Simulation summary

formula; space group; system; theory; remark; result
Ga2Yb; P6_3/mmc; -; r2SCAN meta-GGA; -; "states at the Fermi level per eV per atom of its element (Yb 5d) 0.20; states at the Fermi level per eV per atom of its element (Yb 4f) 0.48; states at the Fermi level per eV per atom of its element (Ga 4s) 0.007; states at the Fermi level per eV per atom of its element (Ga 4p) 0.078"
GaPd2Dy; Pnma; (001)-oriented surface, terminated by 2 Pd over DyGa; r2SCAN meta-GGA; -; outer atoms move out from slab middle (Pd) -0.45 Å
BeZnO2; Pna2_1; -; r2SCAN meta-GGA; -; formation energy -2.28 eV per atom
C10H14CuN2O6Se; P-1; -; HSE06 hybrid DFT; -; theoretical band gap 3.44 eV
Nb3TiTe6; P6_322; -; r²SCAN+rVV10; -; "nearest neighbours (Ti–Te) 2.77 Å; nearest neighbours (Nb–Te) 2.79 Å"
Cu2CdGeTeSe3; I-42m; random alloy; HSE06 hybrid DFT; -; theoretical band gap 0.80 eV
La2PdPtCu; P21/m; -; r2SCAN meta-GGA; -; "electrons per atom (filled shells, Pt 5d) 9.0; band centre from the Fermi level (filled shells, Pt 5d) -3.40 eV; electrons per atom (filled shells, Cu 3d) 9.7; band centre from the Fermi level (filled shells, Cu 3d) -2.62 eV"
orthoferrite YFO; -; -; r²SCAN+D3; "the highest of several in any direction; with HSE06's ε∞"; LO phonon at Γ 696 cm⁻¹
Hf2NiC; Cmcm; -; r2SCAN meta-GGA; -; "interband ε2 (3 eV) 14; interband ε2 (5 eV) 9.2"
GaIn3S4; R3m; bands: hse06, direction: fastest, kelvin: 300, field: 100, length: 50; ensemble Monte Carlo (on r²SCAN's valleys corrected by HSE06); -; electron mobility along the field by Monte Carlo 480 cm²/(V s)
Ba6GeO2; C2/m; -; r²SCAN+rVV10; -; volume 37.9 Å³ per atom
GaIn4Mg15; P4/mmm; -; r2SCAN meta-GGA; -; resistivity times mean free path along worst axis 11.8 ×10⁻¹⁶ Ω m²
a-Si-Mg-O-N (cation ratio Si:Mg = 93:7, N/(N+O) = 0.24); -; -; a learned potential; -; "density 2.521 g/cm³; number density 75.770 atoms/nm³; mean coordination of the cations 4.041"
α-sodium ferrite; R-3m; -; HSE06 hybrid DFT; not the ground state; theoretical band gap 2.77 eV
Ni2Fe3; R-3m; -; r2SCAN meta-GGA; -; density 8.29 g/cm³
YPm4Ce3N8; R-3m; -; r2SCAN meta-GGA; -; "mean Bader charge (Ce) 1.84 e; mean Bader charge (Pm) 1.78 e; mean Bader charge (Y) 1.94 e; mean Bader charge (N) -1.82 e"